{"formula": "Zn2SnSiAs4", "sg": "I-42m", "xc": "r2SCAN", "vibrational contribution to the entropy at 50 K [J/(mol K)]": 30.4, "vibrational contribution to the entropy at 100 K [J/(mol K)]": 89.6, "vibrational contribution to the entropy at 200 K [J/(mol K)]": 190.4, "vibrational contribution to the entropy at 298 K [J/(mol K)]": 261.6, "vibrational contribution to the entropy at 600 K [J/(mol K)]": 395.2, "vibrational contribution to the entropy at 1000 K [J/(mol K)]": 496.0}
{"formula": "chalcopyrite CdSnAs2", "sg": "I-42d", "xc": "r2SCAN+rVV10", "vibrational contribution to the entropy at 50 K [J/(mol K)]": 27.6, "vibrational contribution to the entropy at 100 K [J/(mol K)]": 64.8, "vibrational contribution to the entropy at 200 K [J/(mol K)]": 120.8, "vibrational contribution to the entropy at 298 K [J/(mol K)]": 158.0, "vibrational contribution to the entropy at 600 K [J/(mol K)]": 226.0, "vibrational contribution to the entropy at 1000 K [J/(mol K)]": 276.4, "experimental value": "standard entropy = 173.3 J/(mol K)"}
{"formula": "SrFeRuO6", "sg": "P312", "xc": "r2SCAN+U", "vibrational contribution to the entropy at 50 K [J/(mol K)]": 12.6, "vibrational contribution to the entropy at 100 K [J/(mol K)]": 44.1, "vibrational contribution to the entropy at 200 K [J/(mol K)]": 110.7, "vibrational contribution to the entropy at 298 K [J/(mol K)]": 171.0, "vibrational contribution to the entropy at 600 K [J/(mol K)]": 304.2, "vibrational contribution to the entropy at 1000 K [J/(mol K)]": 414.0}
{"formula": "tin(IV) selenide (SnSe2)", "sg": "R-3m, rhombohedral", "xc": "r2SCAN+rVV10", "vibrational contribution to the entropy at 50 K [J/(mol K)]": 15.9, "vibrational contribution to the entropy at 100 K [J/(mol K)]": 44.4, "vibrational contribution to the entropy at 200 K [J/(mol K)]": 87.3, "vibrational contribution to the entropy at 298 K [J/(mol K)]": 115.5, "vibrational contribution to the entropy at 600 K [J/(mol K)]": 166.5, "vibrational contribution to the entropy at 1000 K [J/(mol K)]": 204.6, "experimental value": "SnSe2 (P-3m1): standard entropy = 118 J/(mol K) (298 K)"}
{"formula": "Ba2OBr2", "sg": "Ibam", "xc": "r2SCAN+rVV10", "vibrational contribution to the entropy at 50 K [J/(mol K)]": 42.0, "vibrational contribution to the entropy at 100 K [J/(mol K)]": 96.5, "vibrational contribution to the entropy at 200 K [J/(mol K)]": 168.0, "vibrational contribution to the entropy at 298 K [J/(mol K)]": 214.0, "vibrational contribution to the entropy at 600 K [J/(mol K)]": 299.0, "vibrational contribution to the entropy at 1000 K [J/(mol K)]": 362.0}
{"formula": "calcium metavanadate (CaV2O6)", "sg": "C2/m, monoclinic", "xc": "r2SCAN", "vibrational contribution to the entropy at 50 K [J/(mol K)]": 11.7, "vibrational contribution to the entropy at 100 K [J/(mol K)]": 41.4, "vibrational contribution to the entropy at 200 K [J/(mol K)]": 108.9, "vibrational contribution to the entropy at 298 K [J/(mol K)]": 167.4, "vibrational contribution to the entropy at 600 K [J/(mol K)]": 297.0, "vibrational contribution to the entropy at 1000 K [J/(mol K)]": 405.0, "experimental value": "standard entropy = 179.1 J/(mol K) (single crystal, 298 K)"}
{"formula": "perovskite-type rubidium niobate (RbNbO3)", "sg": "Amm2, orthorhombic", "xc": "r2SCAN", "vibrational contribution to the entropy at 50 K [J/(mol K)]": 6.5, "vibrational contribution to the entropy at 100 K [J/(mol K)]": 27.5, "vibrational contribution to the entropy at 200 K [J/(mol K)]": 72.0, "vibrational contribution to the entropy at 298 K [J/(mol K)]": 108.5, "vibrational contribution to the entropy at 600 K [J/(mol K)]": 185.0, "vibrational contribution to the entropy at 1000 K [J/(mol K)]": 246.0}
{"formula": "normal spinel magnesium orthostannate (Mg2SnO4)", "sg": "Fd-3m, cubic", "xc": "r2SCAN", "vibrational contribution to the entropy at 50 K [J/(mol K)]": 4.2, "vibrational contribution to the entropy at 100 K [J/(mol K)]": 20.3, "vibrational contribution to the entropy at 200 K [J/(mol K)]": 67.2, "vibrational contribution to the entropy at 298 K [J/(mol K)]": 112.7, "vibrational contribution to the entropy at 600 K [J/(mol K)]": 216.3, "vibrational contribution to the entropy at 1000 K [J/(mol K)]": 301.0}
{"formula": "K2Sb4S7", "sg": "C2/c", "xc": "r2SCAN+rVV10", "vibrational contribution to the entropy at 50 K [J/(mol K)]": 77, "vibrational contribution to the entropy at 100 K [J/(mol K)]": 188, "vibrational contribution to the entropy at 200 K [J/(mol K)]": 360, "vibrational contribution to the entropy at 298 K [J/(mol K)]": 477, "vibrational contribution to the entropy at 600 K [J/(mol K)]": 696, "vibrational contribution to the entropy at 1000 K [J/(mol K)]": 859}
{"formula": "ordered Sr0.5Ca0.5O", "sg": "R-3m, rhombohedral", "xc": "r2SCAN", "vibrational contribution to the entropy at 50 K [J/(mol K)]": 2.2, "vibrational contribution to the entropy at 100 K [J/(mol K)]": 10.8, "vibrational contribution to the entropy at 200 K [J/(mol K)]": 31.2, "vibrational contribution to the entropy at 298 K [J/(mol K)]": 47.4, "vibrational contribution to the entropy at 600 K [J/(mol K)]": 79.8, "vibrational contribution to the entropy at 1000 K [J/(mol K)]": 104.8}
{"formula": "I5 Rb6", "sg": "C2/m, monoclinic", "xc": "r2SCAN+rVV10", "vibrational contribution to the entropy at 50 K [J/(mol K)]": 190, "vibrational contribution to the entropy at 100 K [J/(mol K)]": 356, "vibrational contribution to the entropy at 200 K [J/(mol K)]": 540, "vibrational contribution to the entropy at 298 K [J/(mol K)]": 649, "vibrational contribution to the entropy at 600 K [J/(mol K)]": 839, "vibrational contribution to the entropy at 1000 K [J/(mol K)]": 980}
{"formula": "double perovskite strontium copper tungstate (Sr2CuWO6)", "xc": "r2SCAN", "vibrational contribution to the entropy at 50 K [J/(mol K)]": 19, "vibrational contribution to the entropy at 100 K [J/(mol K)]": 68, "vibrational contribution to the entropy at 200 K [J/(mol K)]": 161, "vibrational contribution to the entropy at 298 K [J/(mol K)]": 235, "vibrational contribution to the entropy at 600 K [J/(mol K)]": 389, "vibrational contribution to the entropy at 1000 K [J/(mol K)]": 511}
{"formula": "Se10 V1 W4", "sg": "R3m, rhombohedral", "xc": "r2SCAN+rVV10", "vibrational contribution to the entropy at 50 K [J/(mol K)]": 39, "vibrational contribution to the entropy at 100 K [J/(mol K)]": 138, "vibrational contribution to the entropy at 200 K [J/(mol K)]": 324, "vibrational contribution to the entropy at 298 K [J/(mol K)]": 458, "vibrational contribution to the entropy at 600 K [J/(mol K)]": 708, "vibrational contribution to the entropy at 1000 K [J/(mol K)]": 897}
{"formula": "O4 Sr1 Tl1 V1", "sg": "P212121, orthorhombic", "xc": "r2SCAN", "vibrational contribution to the entropy at 50 K [J/(mol K)]": 28.0, "vibrational contribution to the entropy at 100 K [J/(mol K)]": 72.8, "vibrational contribution to the entropy at 200 K [J/(mol K)]": 144.2, "vibrational contribution to the entropy at 298 K [J/(mol K)]": 196.7, "vibrational contribution to the entropy at 600 K [J/(mol K)]": 303.8, "vibrational contribution to the entropy at 1000 K [J/(mol K)]": 388.5}
{"formula": "C3 N2 Ti6", "sg": "C2/m, monoclinic", "xc": "r2SCAN", "vibrational contribution to the entropy at 50 K [J/(mol K)]": 2, "vibrational contribution to the entropy at 100 K [J/(mol K)]": 19, "vibrational contribution to the entropy at 200 K [J/(mol K)]": 81, "vibrational contribution to the entropy at 298 K [J/(mol K)]": 148, "vibrational contribution to the entropy at 600 K [J/(mol K)]": 306, "vibrational contribution to the entropy at 1000 K [J/(mol K)]": 438}
{"formula": "Cu1 Ir1 S4 Sn1", "sg": "Imma, orthorhombic", "xc": "r2SCAN", "vibrational contribution to the entropy at 50 K [J/(mol K)]": 16.8, "vibrational contribution to the entropy at 100 K [J/(mol K)]": 56.0, "vibrational contribution to the entropy at 200 K [J/(mol K)]": 133.7, "vibrational contribution to the entropy at 298 K [J/(mol K)]": 191.8, "vibrational contribution to the entropy at 600 K [J/(mol K)]": 306.6, "vibrational contribution to the entropy at 1000 K [J/(mol K)]": 394.1}
{"formula": "Mg6 O8 Sn1", "sg": "Fm-3m, cubic", "xc": "r2SCAN", "vibrational contribution to the entropy at 50 K [J/(mol K)]": 4, "vibrational contribution to the entropy at 100 K [J/(mol K)]": 32, "vibrational contribution to the entropy at 200 K [J/(mol K)]": 130, "vibrational contribution to the entropy at 298 K [J/(mol K)]": 230, "vibrational contribution to the entropy at 600 K [J/(mol K)]": 453, "vibrational contribution to the entropy at 1000 K [J/(mol K)]": 634}
{"formula": "Eu1 F1 Mo1 O4", "sg": "P21/c, monoclinic", "xc": "r2SCAN", "vibrational contribution to the entropy at 50 K [J/(mol K)]": 14.0, "vibrational contribution to the entropy at 100 K [J/(mol K)]": 46.9, "vibrational contribution to the entropy at 200 K [J/(mol K)]": 109.9, "vibrational contribution to the entropy at 298 K [J/(mol K)]": 159.6, "vibrational contribution to the entropy at 600 K [J/(mol K)]": 264.6, "vibrational contribution to the entropy at 1000 K [J/(mol K)]": 348.6}
{"formula": "O6 Pd1 Se2 Sr1", "sg": "C2/c, monoclinic", "xc": "r2SCAN", "vibrational contribution to the entropy at 50 K [J/(mol K)]": 28, "vibrational contribution to the entropy at 100 K [J/(mol K)]": 79, "vibrational contribution to the entropy at 200 K [J/(mol K)]": 169, "vibrational contribution to the entropy at 298 K [J/(mol K)]": 240, "vibrational contribution to the entropy at 600 K [J/(mol K)]": 390, "vibrational contribution to the entropy at 1000 K [J/(mol K)]": 511}
{"formula": "AgRuTeO6", "sg": "P-31c", "xc": "r2SCAN", "vibrational contribution to the entropy at 50 K [J/(mol K)]": 18.0, "vibrational contribution to the entropy at 100 K [J/(mol K)]": 54.0, "vibrational contribution to the entropy at 200 K [J/(mol K)]": 124.2, "vibrational contribution to the entropy at 298 K [J/(mol K)]": 184.5, "vibrational contribution to the entropy at 600 K [J/(mol K)]": 318.6, "vibrational contribution to the entropy at 1000 K [J/(mol K)]": 427.5}
{"formula": "Ba1 Mn2 O5 Sr1", "sg": "P4/mmm, tetragonal", "xc": "r2SCAN+U", "vibrational contribution to the entropy at 50 K [J/(mol K)]": 10.8, "vibrational contribution to the entropy at 100 K [J/(mol K)]": 45.0, "vibrational contribution to the entropy at 200 K [J/(mol K)]": 126.0, "vibrational contribution to the entropy at 298 K [J/(mol K)]": 193.5, "vibrational contribution to the entropy at 600 K [J/(mol K)]": 333.9, "vibrational contribution to the entropy at 1000 K [J/(mol K)]": 445.5}
{"formula": "Fe3 Y1", "sg": "P63/mmc, hexagonal", "xc": "r2SCAN", "vibrational contribution to the entropy at 50 K [J/(mol K)]": 8.8, "vibrational contribution to the entropy at 100 K [J/(mol K)]": 38.0, "vibrational contribution to the entropy at 200 K [J/(mol K)]": 91.2, "vibrational contribution to the entropy at 298 K [J/(mol K)]": 127.6, "vibrational contribution to the entropy at 600 K [J/(mol K)]": 195.2, "vibrational contribution to the entropy at 1000 K [J/(mol K)]": 245.6}
{"formula": "P1 S2", "sg": "C2, monoclinic", "xc": "r2SCAN+rVV10", "vibrational contribution to the entropy at 50 K [J/(mol K)]": 11.1, "vibrational contribution to the entropy at 100 K [J/(mol K)]": 27.9, "vibrational contribution to the entropy at 200 K [J/(mol K)]": 58.5, "vibrational contribution to the entropy at 298 K [J/(mol K)]": 82.5, "vibrational contribution to the entropy at 600 K [J/(mol K)]": 130.2, "vibrational contribution to the entropy at 1000 K [J/(mol K)]": 167.7}
{"formula": "Sc6NbO12", "sg": "R-3", "xc": "r2SCAN", "vibrational contribution to the entropy at 50 K [J/(mol K)]": 19, "vibrational contribution to the entropy at 100 K [J/(mol K)]": 78, "vibrational contribution to the entropy at 200 K [J/(mol K)]": 228, "vibrational contribution to the entropy at 298 K [J/(mol K)]": 363, "vibrational contribution to the entropy at 600 K [J/(mol K)]": 654, "vibrational contribution to the entropy at 1000 K [J/(mol K)]": 885}
{"formula": "C12H10Cl2HgN2O4", "sg": "P-1, triclinic", "xc": "r2SCAN+rVV10", "vibrational contribution to the entropy at 100 K [J/(mol K)]": 161, "vibrational contribution to the entropy at 200 K [J/(mol K)]": 307, "vibrational contribution to the entropy at 298 K [J/(mol K)]": 422, "vibrational contribution to the entropy at 600 K [J/(mol K)]": 713, "vibrational contribution to the entropy at 1000 K [J/(mol K)]": 1004}
{"formula": "lanthanum nickel manganite (La2NiMnO6)", "sg": "P21/c, monoclinic", "xc": "r2SCAN+U", "vibrational contribution to the entropy at 50 K [J/(mol K)]": 13, "vibrational contribution to the entropy at 100 K [J/(mol K)]": 51, "vibrational contribution to the entropy at 200 K [J/(mol K)]": 136, "vibrational contribution to the entropy at 298 K [J/(mol K)]": 208, "vibrational contribution to the entropy at 600 K [J/(mol K)]": 362, "vibrational contribution to the entropy at 1000 K [J/(mol K)]": 484}
{"formula": "Mn2 O3 Pr2 Se2", "sg": "I4/mmm, tetragonal", "xc": "r2SCAN", "vibrational contribution to the entropy at 50 K [J/(mol K)]": 33.3, "vibrational contribution to the entropy at 100 K [J/(mol K)]": 98.1, "vibrational contribution to the entropy at 200 K [J/(mol K)]": 203.4, "vibrational contribution to the entropy at 298 K [J/(mol K)]": 279.0, "vibrational contribution to the entropy at 600 K [J/(mol K)]": 425.7, "vibrational contribution to the entropy at 1000 K [J/(mol K)]": 537.3}
{"formula": "As1 Ba2 N1 Zn1", "sg": "P21/m, monoclinic", "xc": "r2SCAN+rVV10", "vibrational contribution to the entropy at 50 K [J/(mol K)]": 27.5, "vibrational contribution to the entropy at 100 K [J/(mol K)]": 74.5, "vibrational contribution to the entropy at 200 K [J/(mol K)]": 142.5, "vibrational contribution to the entropy at 298 K [J/(mol K)]": 187.5, "vibrational contribution to the entropy at 600 K [J/(mol K)]": 271.5, "vibrational contribution to the entropy at 1000 K [J/(mol K)]": 334.5}